Computed values

GGA-PBE run on HfGeTe₄ (Cmc2₁) finished: cell volume V (Z = 4) = 755.6 Å³